Simulation summary

Compound, Space group, Theory, Result
Cu2GaS3, Imm2, r²SCAN, ωp 2.93 eV; rms Fermi velocity ⟨v_F²⟩^(1/2) 3.40 ×10⁵ m/s; product of electrical resistivity ρ and carrier mean free path λ 20.8 ×10⁻¹⁶ Ω m²; lowest plasma frequency ωp 2.52 eV; maximum plasma frequency 3.30 eV; product of resistivity and electron mean free path along the most favourable axis 17.0 ×10⁻¹⁶ Ω m²
Fe4RhPd, F-43m, r²SCAN, ωp 4.75 eV; rms Fermi velocity ⟨v_F²⟩^(1/2) 4.72 ×10⁵ m/s; product of electrical resistivity ρ and carrier mean free path λ 12.8 ×10⁻¹⁶ Ω m²; spin polarization P of the electric current 58 %
Cu6AuGa2, Immm, r²SCAN, ωp 6.53 eV; rms Fermi velocity ⟨v_F²⟩^(1/2) 8.67 ×10⁵ m/s; product of electrical resistivity ρ and carrier mean free path λ 10.6 ×10⁻¹⁶ Ω m²; lowest plasma frequency ωp 5.70 eV; maximum plasma frequency 7.70 eV; product of resistivity and electron mean free path along the most favourable axis 8.21 ×10⁻¹⁶ Ω m²
Y2ScPdO, P4/mmm, r²SCAN, ωp 3.63 eV; rms Fermi velocity ⟨v_F²⟩^(1/2) 4.21 ×10⁵ m/s; product of electrical resistivity ρ and carrier mean free path λ 16.8 ×10⁻¹⁶ Ω m²; lowest plasma frequency ωp 2.95 eV; maximum plasma frequency 4.71 eV; product of resistivity and electron mean free path along the most favourable axis 10.5 ×10⁻¹⁶ Ω m²
HfRh6In5, Cmmm, r²SCAN, ωp 3.82 eV; rms Fermi velocity ⟨v_F²⟩^(1/2) 5.60 ×10⁵ m/s; product of electrical resistivity ρ and carrier mean free path λ 19.8 ×10⁻¹⁶ Ω m²; lowest plasma frequency ωp 3.05 eV; maximum plasma frequency 4.96 eV; product of resistivity and electron mean free path along the most favourable axis 11.5 ×10⁻¹⁶ Ω m²
C24H24Cl6Sb, P-1, r2SCAN+rVV10, ωp 0.87 eV; rms Fermi velocity ⟨v_F²⟩^(1/2) 2.70 ×10⁵ m/s; product of electrical resistivity ρ and carrier mean free path λ 175 ×10⁻¹⁶ Ω m²; lowest plasma frequency ωp 0.05 eV; maximum plasma frequency 1.51 eV; product of resistivity and electron mean free path along the most favourable axis 58.4 ×10⁻¹⁶ Ω m²
La3Y2NpN6, C2/m, r²SCAN, ωp 2.80 eV; rms Fermi velocity ⟨v_F²⟩^(1/2) 5.09 ×10⁵ m/s; product of electrical resistivity ρ and carrier mean free path λ 32.6 ×10⁻¹⁶ Ω m²; lowest plasma frequency ωp 2.59 eV; maximum plasma frequency 2.98 eV; product of resistivity and electron mean free path along the most favourable axis 29.1 ×10⁻¹⁶ Ω m²
Ba3Sr4In4, Immm, r²SCAN, ωp 1.35 eV; rms Fermi velocity ⟨v_F²⟩^(1/2) 1.98 ×10⁵ m/s; product of electrical resistivity ρ and carrier mean free path λ 59.7 ×10⁻¹⁶ Ω m²; lowest plasma frequency ωp 0.94 eV; maximum plasma frequency 1.56 eV; product of resistivity and electron mean free path along the most favourable axis 45.0 ×10⁻¹⁶ Ω m²
Li3Pd2Ga3, R3m, r²SCAN, ωp 6.84 eV; rms Fermi velocity ⟨v_F²⟩^(1/2) 9.02 ×10⁵ m/s; product of electrical resistivity ρ and carrier mean free path λ 10.2 ×10⁻¹⁶ Ω m²; lowest plasma frequency ωp 6.22 eV; maximum plasma frequency 7.13 eV; product of resistivity and electron mean free path along the most favourable axis 9.24 ×10⁻¹⁶ Ω m²
BiPtAlO6, P-31c, r²SCAN, ωp 0.83 eV; rms Fermi velocity ⟨v_F²⟩^(1/2) 2.12 ×10⁵ m/s; product of electrical resistivity ρ and carrier mean free path λ 252 ×10⁻¹⁶ Ω m²; lowest plasma frequency ωp 0.79 eV; maximum plasma frequency 0.86 eV; product of resistivity and electron mean free path along the most favourable axis 206 ×10⁻¹⁶ Ω m²
Pd5PtGa2, Pbam, r²SCAN, ωp 4.36 eV; rms Fermi velocity ⟨v_F²⟩^(1/2) 3.58 ×10⁵ m/s; product of electrical resistivity ρ and carrier mean free path λ 10.7 ×10⁻¹⁶ Ω m²; lowest plasma frequency ωp 4.15 eV; maximum plasma frequency 4.52 eV; product of resistivity and electron mean free path along the most favourable axis 10.1 ×10⁻¹⁶ Ω m²
Sr2PtZn, Amm2, r²SCAN, ωp 3.74 eV; rms Fermi velocity ⟨v_F²⟩^(1/2) 5.50 ×10⁵ m/s; product of electrical resistivity ρ and carrier mean free path λ 20.7 ×10⁻¹⁶ Ω m²; lowest plasma frequency ωp 2.96 eV; maximum plasma frequency 4.47 eV; product of resistivity and electron mean free path along the most favourable axis 16.0 ×10⁻¹⁶ Ω m²
FeRh9Pt2, P4/mmm, r²SCAN, ωp 5.65 eV; rms Fermi velocity ⟨v_F²⟩^(1/2) 3.72 ×10⁵ m/s; product of electrical resistivity ρ and carrier mean free path λ 6.34 ×10⁻¹⁶ Ω m²; lowest plasma frequency ωp 5.03 eV; maximum plasma frequency 5.94 eV; product of resistivity and electron mean free path along the most favourable axis 5.83 ×10⁻¹⁶ Ω m²
Cu6TiTaS8, P-4m2, r²SCAN, ωp 1.53 eV; rms Fermi velocity ⟨v_F²⟩^(1/2) 1.73 ×10⁵ m/s; product of electrical resistivity ρ and carrier mean free path λ 39.3 ×10⁻¹⁶ Ω m²; lowest plasma frequency ωp 1.52 eV; maximum plasma frequency 1.55 eV; product of resistivity and electron mean free path along the most favourable axis 37.7 ×10⁻¹⁶ Ω m²
Zr4SbN2S, P-6m2, r²SCAN, ωp 3.83 eV; rms Fermi velocity ⟨v_F²⟩^(1/2) 5.45 ×10⁵ m/s; product of electrical resistivity ρ and carrier mean free path λ 19.6 ×10⁻¹⁶ Ω m²; lowest plasma frequency ωp 3.00 eV; maximum plasma frequency 4.18 eV; product of resistivity and electron mean free path along the most favourable axis 16.4 ×10⁻¹⁶ Ω m²
Pt5Se4, P21/c, r²SCAN, ωp 3.24 eV; rms Fermi velocity ⟨v_F²⟩^(1/2) 4.84 ×10⁵ m/s; product of electrical resistivity ρ and carrier mean free path λ 24.8 ×10⁻¹⁶ Ω m²; lowest plasma frequency ωp 2.80 eV; maximum plasma frequency 3.48 eV; product of resistivity and electron mean free path along the most favourable axis 22.4 ×10⁻¹⁶ Ω m²
Sr2MgAu4Sn3, P-4m2, r²SCAN, ωp 4.71 eV; rms Fermi velocity ⟨v_F²⟩^(1/2) 7.01 ×10⁵ m/s; product of electrical resistivity ρ and carrier mean free path λ 16.9 ×10⁻¹⁶ Ω m²; lowest plasma frequency ωp 4.50 eV; maximum plasma frequency 4.81 eV; product of resistivity and electron mean free path along the most favourable axis 15.6 ×10⁻¹⁶ Ω m²
Na5HgS3, C2/c, r²SCAN, ωp 1.35 eV; rms Fermi velocity ⟨v_F²⟩^(1/2) 5.36 ×10⁵ m/s; product of electrical resistivity ρ and carrier mean free path λ 160 ×10⁻¹⁶ Ω m²; lowest plasma frequency ωp 0.25 eV; maximum plasma frequency 2.30 eV; product of resistivity and electron mean free path along the most favourable axis 56.4 ×10⁻¹⁶ Ω m²
Ti2Fe2CoRhGa2, P-4m2, r²SCAN, ωp 0.68 eV; rms Fermi velocity ⟨v_F²⟩^(1/2) 2.16 ×10⁵ m/s; product of electrical resistivity ρ and carrier mean free path λ 256 ×10⁻¹⁶ Ω m²; lowest plasma frequency ωp 0.61 eV; maximum plasma frequency 0.72 eV; product of resistivity and electron mean free path along the most favourable axis 226 ×10⁻¹⁶ Ω m²
In4As3Se, I-42m, r2SCAN+rVV10, ωp 3.52 eV; rms Fermi velocity ⟨v_F²⟩^(1/2) 7.32 ×10⁵ m/s; product of electrical resistivity ρ and carrier mean free path λ 29.6 ×10⁻¹⁶ Ω m²; lowest plasma frequency ωp 3.36 eV; maximum plasma frequency 3.60 eV; product of resistivity and electron mean free path along the most favourable axis 28.7 ×10⁻¹⁶ Ω m²
LaIn, Pmma, r²SCAN, ωp 2.12 eV; rms Fermi velocity ⟨v_F²⟩^(1/2) 3.83 ×10⁵ m/s; product of electrical resistivity ρ and carrier mean free path λ 44.6 ×10⁻¹⁶ Ω m²; lowest plasma frequency ωp 2.00 eV; maximum plasma frequency 2.35 eV; product of resistivity and electron mean free path along the most favourable axis 36.0 ×10⁻¹⁶ Ω m²
CoPd5P, P4/mmm, r²SCAN, ωp 4.55 eV; rms Fermi velocity ⟨v_F²⟩^(1/2) 6.54 ×10⁵ m/s; product of electrical resistivity ρ and carrier mean free path λ 16.5 ×10⁻¹⁶ Ω m²; lowest plasma frequency ωp 4.43 eV; maximum plasma frequency 4.60 eV; product of resistivity and electron mean free path along the most favourable axis 16.3 ×10⁻¹⁶ Ω m²
Hf3S, Cmcm, r²SCAN, ωp 3.12 eV; rms Fermi velocity ⟨v_F²⟩^(1/2) 3.40 ×10⁵ m/s; product of electrical resistivity ρ and carrier mean free path λ 18.5 ×10⁻¹⁶ Ω m²; lowest plasma frequency ωp 2.69 eV; maximum plasma frequency 3.54 eV; product of resistivity and electron mean free path along the most favourable axis 14.5 ×10⁻¹⁶ Ω m²
Ca2CuAu7, P-4m2, r²SCAN, ωp 4.77 eV; rms Fermi velocity ⟨v_F²⟩^(1/2) 6.53 ×10⁵ m/s; product of electrical resistivity ρ and carrier mean free path λ 16.4 ×10⁻¹⁶ Ω m²; lowest plasma frequency ωp 4.22 eV; maximum plasma frequency 5.72 eV; product of resistivity and electron mean free path along the most favourable axis 10.6 ×10⁻¹⁶ Ω m²
Ca2AuGe2, C2/m, r²SCAN, ωp 3.14 eV; rms Fermi velocity ⟨v_F²⟩^(1/2) 5.41 ×10⁵ m/s; product of electrical resistivity ρ and carrier mean free path λ 28.1 ×10⁻¹⁶ Ω m²; lowest plasma frequency ωp 2.02 eV; maximum plasma frequency 3.96 eV; product of resistivity and electron mean free path along the most favourable axis 19.2 ×10⁻¹⁶ Ω m²
Sc6Rh2Zn, Immm, r²SCAN, ωp 1.52 eV; rms Fermi velocity ⟨v_F²⟩^(1/2) 1.32 ×10⁵ m/s; product of electrical resistivity ρ and carrier mean free path λ 31.0 ×10⁻¹⁶ Ω m²; lowest plasma frequency ωp 1.26 eV; maximum plasma frequency 1.80 eV; product of resistivity and electron mean free path along the most favourable axis 23.4 ×10⁻¹⁶ Ω m²
BaMg2AgSi, I4mm, r²SCAN, ωp 3.92 eV; rms Fermi velocity ⟨v_F²⟩^(1/2) 6.01 ×10⁵ m/s; product of electrical resistivity ρ and carrier mean free path λ 19.7 ×10⁻¹⁶ Ω m²; lowest plasma frequency ωp 3.71 eV; maximum plasma frequency 4.30 eV; product of resistivity and electron mean free path along the most favourable axis 19.3 ×10⁻¹⁶ Ω m²
Rh2PdIn3, P4/mmm, r²SCAN, ωp 4.94 eV; rms Fermi velocity ⟨v_F²⟩^(1/2) 6.00 ×10⁵ m/s; product of electrical resistivity ρ and carrier mean free path λ 14.0 ×10⁻¹⁶ Ω m²; lowest plasma frequency ωp 4.46 eV; maximum plasma frequency 5.79 eV; product of resistivity and electron mean free path along the most favourable axis 11.4 ×10⁻¹⁶ Ω m²
Ti3Fe2Co, P-3m1, r²SCAN, ωp 3.76 eV; rms Fermi velocity ⟨v_F²⟩^(1/2) 4.17 ×10⁵ m/s; product of electrical resistivity ρ and carrier mean free path λ 15.4 ×10⁻¹⁶ Ω m²; lowest plasma frequency ωp 3.73 eV; maximum plasma frequency 3.77 eV; product of resistivity and electron mean free path along the most favourable axis 15.3 ×10⁻¹⁶ Ω m²
Ni3RhAl4, P4/mmm, r²SCAN, ωp 5.59 eV; rms Fermi velocity ⟨v_F²⟩^(1/2) 6.69 ×10⁵ m/s; product of electrical resistivity ρ and carrier mean free path λ 10.9 ×10⁻¹⁶ Ω m²; lowest plasma frequency ωp 4.79 eV; maximum plasma frequency 5.95 eV; product of resistivity and electron mean free path along the most favourable axis 9.60 ×10⁻¹⁶ Ω m²
SrZn6Ga2, P4/mmm, r²SCAN, ωp 6.40 eV; rms Fermi velocity ⟨v_F²⟩^(1/2) 10.5 ×10⁵ m/s; product of electrical resistivity ρ and carrier mean free path λ 13.2 ×10⁻¹⁶ Ω m²; lowest plasma frequency ωp 6.24 eV; maximum plasma frequency 6.72 eV; product of resistivity and electron mean free path along the most favourable axis 12.5 ×10⁻¹⁶ Ω m²
Ni6ZnB2, Immm, r²SCAN, ωp 2.74 eV; rms Fermi velocity ⟨v_F²⟩^(1/2) 2.41 ×10⁵ m/s; product of electrical resistivity ρ and carrier mean free path λ 17.3 ×10⁻¹⁶ Ω m²; lowest plasma frequency ωp 2.43 eV; maximum plasma frequency 3.10 eV; product of resistivity and electron mean free path along the most favourable axis 15.0 ×10⁻¹⁶ Ω m²